Simulation summary

Formula; Symmetry; System; Method; Result
La1 O8 V2 Y1; I-4m2, #119; P = 9 GPa; HSE06; atomic volume 13.3 Å³ per atom
Ag2 Ge2 La1 Sr1; P-3m1, #164; -; r2SCAN; "a-axis resistivity at 300 K 40 uOhm cm; resistivity ρc at T = 300 K 300 uOhm cm"